Calculated properties

formula & symmetry & system & method & cleavage energy [J/m2] \\
\hline
trigonal ordered GaTe$_{0.5}$Se$_{0.5}$ & P3m1 & atomically thin sheet, 2 ML & PET-OMat-S+D3(BJ) (machine-learned potential) & 0.32 \\
monoclinic SnPtS$_{4}$ & P2/m & atomically thin sheet, 2 ML & vdW-DF-cx & 0.39 \\
TaSnS3Se & Pm & sheet, 2 layers & r2SCAN+D3(BJ) & 0.35 \\
monoclinic ZrSnS$_{2}$Se$_{2}$ & P2/m & atomically thin sheet, 2 ML & DFT (LDA) & 0.26 \\
Sn2SSe3 & C2/m & sheet, 2 layers & PBE+D3(BJ) & 0.36 \\
tetragonal Bi$_{2}$OS$_{2}$ & P4/nmm & atomically thin sheet, 1 monolayer & PET-OMat-S+D3(BJ) (machine-learned potential) & 0.68 \\
monoclinic ordered In$_{0.75}$Ga$_{0.25}$Se & Pm & atomically thin sheet, 1 monolayer & PBE+D3(BJ) & 0.31 \\
graphite (C) & P63/mmc & sheet, 2 layers & DFT (LDA) & 0.19 \\
monoclinic ordered Hf$_{0.75}$Zr$_{0.25}$S$_{2}$ & P2/m & atomically thin sheet, 2 ML & PBE+D3(BJ) & 0.42 \\
4H-PbI$_{2}$ & - & atomically thin sheet, 1 monolayer & PET-MAD-S 1.6+D3(BJ) (machine-learned potential) & 0.18 \\
monoclinic GaB$_{3}$N$_{3}$As & Cm & atomically thin sheet, 1 monolayer & PET-MAD-S 1.6+D3(BJ) (machine-learned potential) & 0.36 \\
monoclinic SnCuO$_{2}$ & Cm & atomically thin sheet, 2 ML & rVV10 & 0.50 \\
Ge2SSe & Pmc21 & sheet, 2 layers & rev-vdW-DF2 & 0.51 \\
trigonal HfSTe & P3m1 & atomically thin sheet, 3 ML & vdW-DF-C09 & 0.42 \\
Ga4TeSe3 & P2/m & sheet, 1 layer & PET-OMAD-S+D3(BJ) (machine-learned potential) & 0.48 \\
WMo3S8 & Pm & sheet, 2 layers & PBE+D3(BJ) & 0.56 \\
monoclinic Bi$_{4}$Sb$_{2}$Te$_{9}$ & Cm & atomically thin sheet, 2 ML & PET-MAD-S 1.6+D3(BJ) (machine-learned potential) & 0.33 \\
hexagonal ordered In$_{0.5}$Ga$_{0.5}$S$_{0.5}$Se$_{0.5}$ & P6$_{3}$mc & atomically thin sheet, 2 ML & MACE-MPA-0+D3(BJ) (machine-learned potential) & 0.32 \\
beta-GaS & - & atomically thin sheet, 4 ML & PET-OMat-S+D3(BJ) (machine-learned potential) & 0.30 \\
monoclinic ordered Sb$_{2}$S$_{1.5}$Te$_{1.5}$ & Cm & atomically thin sheet, 2 ML & PBE+D3(BJ) & 0.50 \\
rhombohedral Sc$_{2}$SeTe$_{2}$ & R3m & atomically thin sheet, 3 ML & PET-OMAD-S+D3(BJ) (machine-learned potential) & 0.66 \\
InGaSe2 & P3m1 & sheet, 1 layer & PET-OMat-S+D3(BJ) (machine-learned potential) & 0.30 \\
niobium tungsten telluride NbWTe₄ & Cm, no. 8 & 2D sheet, N = 2 layers & rVV10 & 0.49 \\
ε-GaSe & - & atomically thin sheet, 2 ML & PBE+D3(BJ) & 0.31 \\
monoclinic HfSeS & Cm & atomically thin sheet, 2 ML & MACE-MPA-0+D3(BJ) (machine-learned potential) & 0.45 \\
V2CO2 & I-4m2 & sheet, 1 layer & PBE+D3(BJ) & 0.46 \\
tetragonal Ge$_{2}$CO$_{2}$ & I$\bar{4}$m2 & atomically thin sheet, 2 ML & PBE+D3(BJ) & 0.38 \\
orthorhombic NbWS$_{4}$ & Pmma & atomically thin sheet, 2 ML & r2SCAN+D3(BJ) & 0.49 \\
NbS2Cl2 & C2/m & sheet, 2 layers & PBE+D3(BJ) & 0.29 \\
alpha-PbO & P4/nmm & atomically thin sheet, 5 ML & rev-vdW-DF2 & 0.29 \\
InTe & P-6m2 & sheet, 3 layers & PBE+D3(BJ) & 0.31 \\
trigonal CdBrI & P3m1 & atomically thin sheet, 2 ML & PBE+D3 & 0.21 \\